Task: estimate the PBEsol, with HSE06's band energies result for beta-GaSe [P63/mmc] (carriers: electrons).
Answer: electron mobility μ_e along the most favorable axis, from full electron–phonon matrix elements 760 cm² V⁻¹ s⁻¹, μ_n (basal plane) 690 cm² V⁻¹ s⁻¹, electron mobility μ_n parallel to c (tetragonal, trigonal or hexagonal symmetry) 760 cm² V⁻¹ s⁻¹, product of the electron mobility and the 3/2 power of the relative DOS effective mass 59 cm² V⁻¹ s⁻¹, electron momentum relaxation time 80 fs and n-type Seebeck coefficient magnitude predicted by that model for 10¹⁸ carriers/cm³ 250 μV/K

Q: What does PBEsol, with HSE06's band energies give for RbSmSe2 [#166] (carriers: both)?
A: The electron mobility μ_e along the most favorable axis, from full electron–phonon matrix elements is 40 cm² V⁻¹ s⁻¹, the μ_n in the basal plane of a hexagonal, trigonal or tetragonal structure is 40 cm² V⁻¹ s⁻¹, the electron mobility μ_n parallel to c (tetragonal, trigonal or hexagonal symmetry) is 31 cm² V⁻¹ s⁻¹, the product of the electron mobility and the 3/2 power of the relative DOS effective mass is 54 cm² V⁻¹ s⁻¹, the electron momentum relaxation time is 11 fs and the n-type Seebeck coefficient magnitude predicted by that model for 10¹⁸ carriers/cm³ is 500 μV/K.

Q: What does PBEsol, with HSE06's band energies give for CsLuO2 [R-3m] (carriers: electrons)?
A: The electron mobility μ_e along the most favorable axis, from full electron–phonon matrix elements is 85 cm² V⁻¹ s⁻¹, the μ_n in the basal plane of a hexagonal, trigonal or tetragonal structure is 85 cm² V⁻¹ s⁻¹, the electron mobility μ_n parallel to c (tetragonal, trigonal or hexagonal symmetry) is 38 cm² V⁻¹ s⁻¹, the product of the electron mobility and the 3/2 power of the relative DOS effective mass is 87 cm² V⁻¹ s⁻¹, the electron momentum relaxation time is 19 fs and the n-type Seebeck coefficient magnitude predicted by that model for 10¹⁸ carriers/cm³ is 490 μV/K.

Task: estimate the PBEsol, with HSE06's band energies result for Mg3ZnO4 [#221] (carriers: electrons).
Answer: electron mobility μ_e along the most favorable axis, from full electron–phonon matrix elements 290 cm² V⁻¹ s⁻¹, product of the electron mobility and the 3/2 power of the relative DOS effective mass 48 cm² V⁻¹ s⁻¹, electron momentum relaxation time 51 fs, n-type Seebeck coefficient magnitude predicted by that model for 10¹⁸ carriers/cm³ 290 μV/K, acoustic-phonon resistivity share ρ_ac/ρ for electrons (nearest 5%) 0.0 % and DOS effective mass m*_d of electrons with HSE06 band energies 0.30 m0